In₅NP₂As₂ (space group R3m), under 2 GPa / DFT-r2SCAN / volumetric strain -2.709 %
MoCo₂Pt (space group I4/mmm), under 10 GPa / DFT-PBEsol / volumetric strain -3.454 %
Ga4NP3 (space group P3m1), at 6 GPa / DFT-r2SCAN / volumetric strain -5.246 %
Ti2Bi (space group I4/mmm), at 6 GPa / DFT-r2SCAN / volumetric strain -6.044 %